* wurtzite-derived Mg₂N₃P, point defect O(N), Wyckoff position 8b at (0.14, 0.2, 0.55): r2SCAN with HSE06 band edges (+1/-1) transition level above the valence band 3.40 eV, (+1/-1) transition level below the conduction band 1.66 eV
* AgBaS₃Sc (Pnma), point defect Va(Ag): DD-RSH-CAM (0/-1) acceptor level above the valence band 0.36 eV, (0/-1) acceptor level below the conduction band 1.98 eV
* B₁₄CaMg (Imma), point defect Al(B), 16j, frac. coords. 0.16 0.06 0.84: r2SCAN with HSE06 band edges (+1/0) donor level above the valence band 0.47 eV, (+1/0) donor level below the conduction band 1.30 eV
* MgS₃Zn₂ (Imm2), point defect Hᵢ: DD-RSH-CAM (+1/-1) transition level above the valence band 2.73 eV, (+1/-1) transition level below the conduction band 1.79 eV
* Ca₅MgTe₆ (C2/m), point defect Li(Mg): DD-RSH-CAM (0/-1) acceptor level above the valence band 0.04 eV, (0/-1) acceptor level below the conduction band 2.74 eV
* hafnium dioxide (Pca2₁), nearest-neighbor Sr(Hf)–F(O) pair: r2SCAN meta-GGA (-1/-3) transition level above the valence band 4.92 eV
* BaLa2O4 (Pnma), interstitial H: r2SCAN with HSE06 band edges (remark: further charges may be stable) (+1/-1) transition level above the valence band 3.21 eV, (+1/-1) transition level below the conduction band 1.33 eV
* aluminium nitride, point defect C(Al): DD-RSH-CAM (+1/0) donor level above the valence band 4.53 eV, (+1/0) donor level below the conduction band 1.94 eV, (0/-1) acceptor level above the valence band 4.80 eV, (0/-1) acceptor level below the conduction band 1.67 eV
* LiO₂Rb₅Te (P4/mmm), point defect Ni(Li): HSE06 hybrid DFT (remark: further charges may be stable) (+1/0) donor level above the valence band 1.35 eV, (+1/0) donor level below the conduction band 0.60 eV
* ordered Hg₀.₂₅Cd₀.₇₅S (P4̄3m), point defect In(Cd): HSE06 hybrid DFT (+1/0) donor level above the valence band 1.65 eV, (+1/0) donor level below the conduction band 0.01 eV
* KMgP3O9 (P-6c2), C on O's site, site 12l at 0.07 0.41 0.12: HSE06 hybrid DFT (+3/+2) triple donor level above the valence band 0.97 eV, (+3/+2) triple donor level below the conduction band 6.04 eV, (+2/+1) double donor level above the valence band 1.24 eV, (+2/+1) double donor level below the conduction band 5.77 eV, (+1/0) donor level above the valence band 2.59 eV, (+1/0) donor level below the conduction band 4.42 eV
* chalcopyrite zinc silicon diarsenide, point defect Zn(Si): r2SCAN with HSE06 band edges (0/-1) acceptor level above the valence band 0.13 eV, (0/-1) acceptor level below the conduction band 1.64 eV, (-1/-2) double acceptor level above the valence band 0.44 eV, (-1/-2) double acceptor level below the conduction band 1.32 eV
* BCuSe₂ (Pna2₁), point defect F(Se), crystallographic site 4a located at 0.11, 0.14, 0.61: HSE06 hybrid DFT (+1/-1) transition level above the valence band 1.27 eV, (+1/-1) transition level below the conduction band 1.34 eV, (-1/-2) double acceptor level above the valence band 2.13 eV, (-1/-2) double acceptor level below the conduction band 0.47 eV
* ordered In₁.₅Ga₀.₅O₃ (Ia3̄), point defect Hᵢ: DD-RSH-CAM (+1/0) donor level above the valence band 3.80 eV, (+1/0) donor level below the conduction band 0.02 eV
* tetragonal palladium(II) sulfide, point defect P(S): r2SCAN with HSE06 band edges (+1/0) donor level above the valence band 0.67 eV, (+1/0) donor level below the conduction band 0.18 eV, (0/-1) acceptor level above the valence band 0.79 eV, (0/-1) acceptor level below the conduction band 0.06 eV
* calcium nitride fluoride (Fd3̄m), point defect N(F): r2SCAN with HSE06 band edges (remark: further charges may be stable) (-1/-2) double acceptor level above the valence band 1.35 eV, (-1/-2) double acceptor level below the conduction band 1.65 eV
* ordered PbZr₀.₅Ti₀.₅O₃ (R3m), point defect Ni(Ti): HSE06 hybrid DFT (remark: further charges may be stable) (+2/-1) transition level above the valence band 0.41 eV, (+2/-1) transition level below the conduction band 3.49 eV, (-1/-2) double acceptor level above the valence band 0.49 eV, (-1/-2) double acceptor level below the conduction band 3.40 eV, (-2/-4) transition level above the valence band 3.88 eV, (-2/-4) transition level below the conduction band 0.02 eV
* NdEr3S6 (P21/m), Zr on Er's site, site 2e at 0.68 0.25 0.0: DD-RSH-CAM (remark: further charges may be stable; 4f levels left out) (+1/0) donor level above the valence band 2.07 eV, (+1/0) donor level below the conduction band 0.04 eV
* wolframite indium orthoniobate, point defect Va(Nb): HSE06 hybrid DFT (remark: further charges may be stable) (-4/-5) transition level above the valence band 2.73 eV, (-4/-5) transition level below the conduction band 2.14 eV
* anatase titania (I4₁/amd), point defect Cᵢ: DD-RSH-CAM (remark: further charges may be stable) (+4/+3) transition level above the valence band 3.59 eV, (+4/+3) transition level below the conduction band 1.06 eV, (+3/+2) triple donor level above the valence band 4.23 eV, (+3/+2) triple donor level below the conduction band 0.43 eV, (+2/0) transition level above the valence band 4.46 eV, (+2/0) transition level below the conduction band 0.19 eV
* strontium dinitrate (Pa3̄), point defect Cl(O): r2SCAN with HSE06 band edges (+1/0) donor level above the valence band 2.24 eV, (+1/0) donor level below the conduction band 3.64 eV, (0/-1) acceptor level above the valence band 3.01 eV, (0/-1) acceptor level below the conduction band 2.87 eV
* ordered CdTe₀.₅Se₀.₅ (I4̄2d), point defect F(Te): r2SCAN+rVV10 with HSE06 band edges (+1/-1) transition level above the valence band 1.29 eV, (+1/-1) transition level below the conduction band 0.18 eV
* Mg₂O₈Pt₃ (C2/m), point defect Va(Pt), crystallographic site 2a located at 0, 0, 0: r2SCAN with HSE06 band edges (remark: further charges may be stable) (-2/-3) triple acceptor level above the valence band 2.34 eV, (-2/-3) triple acceptor level below the conduction band 0.70 eV
* Ca₄O₉Ta₂ (P2₁/c), point defect Ti(Ta), Wyckoff position 4e at (0.33, 0.51, 0.16): HSE06 hybrid DFT (+2/+1) double donor level above the valence band 0.86 eV, (+2/+1) double donor level below the conduction band 4.72 eV, (+1/-1) transition level above the valence band 1.43 eV, (+1/-1) transition level below the conduction band 4.15 eV, (-1/-2) double acceptor level above the valence band 5.20 eV, (-1/-2) double acceptor level below the conduction band 0.38 eV